Computed values

time-dependent r²SCAN gives RhIr<sub>2</sub> (space group Pnma) a main peak of electron energy loss by TDDFT of 34.0 eV.
r²SCAN+rVV10 gives ZnBe<sub>3</sub>Se<sub>4</sub> (space group I-42m) a density of 4.63 g/cm³, an energy above competing phases of 14 meV/atom and a cohesive energy of 3.92 eV/atom.
SOGGA gives a (11-20)-oriented surface of CoNiCu<sub>3</sub> (space group R3m) (5.0 Å slab) a net moment of 0.43 μB per atom.
r²SCAN+rVV10 predicts that Bi<sub>3</sub>SbS<sub>6</sub> (space group P2<sub>1</sub>/m) has a mean Bader charge (Bi) of 1.36 e, a mean Bader charge (Sb) of 1.29 e and a mean Bader charge (S) of -0.89 e.
r²SCAN gives Sr2HfZrAs4 (space group P2/m) an electrons per atom (filled shells, Hf 5d) of 2.7, an electrons per atom (filled shells, Zr 4d) of 2.7, an electrons per atom (filled shells, As 4s) of 1.6, a band centre from the Fermi level (filled shells, As 4s) of -10.48 eV, an electrons per atom (filled shells, As 4p) of 4.3 and a band centre from the Fermi level (filled shells, As 4p) of -2.41 eV.
r²SCAN+rVV10 with HSE06 band edges gives P-4m2 InGaP2(112) [zincblende (110)] on R-3m RbDyO2(10-11) (remark: 4f levels left out) a valence offset (film less substrate) of 1.59 eV and a conduction offset (film less substrate) of -1.67 eV.
HSE06 predicts that Rb2LiNbS4 (space group Fddd) has a calculated least direct gap of 3.28 eV and a calculated band gap with spin-orbit coupling of 3.28 eV.
PBEsol+DMFT gives KFeO<sub>3</sub> (space group Pm-3m) a calculated band gap of 0.00 eV.
r²SCAN predicts that Nb<sub>2</sub>Ru<sub>3</sub>Ga (space group Cmmm) has a unscreened plasma energy of free electrons of 3.54 eV, a least unscreened plasma energy over polarisations of 1.81 eV, a lowest plasmon of 13.24 eV, a sunlight absorbed by an opaque piece of 43 %, a daylight through a 10 nm film of 12 % and a width of hyperbolic range of 0.00 eV.
Experiment gives KF·2H2O (Pmc21) a refractive index of 1.352 (at 589 nm). r²SCAN+rVV10 shifted to the HSE06 gap gives KF·2H2O (space group Pmc21) a refractive index at 589 nm (along a) of 1.38, a refractive index at 589 nm (along b) of 1.38 and a refractive index at 589 nm (along c) of 1.39.
r²SCAN gives Pd<sub>5</sub>SnP (space group P4/mmm) a phonon energy below which half of the resistivity at 77 K lies of 9.7 meV.
r²SCAN+D3(BJ) gives Li3Sb (space group Fm-3m) (+2.4% shear strain between [110] and [001]) an energy relative to the unstrained cell of 1.696 meV/atom and a shear stress of 1.338 GPa.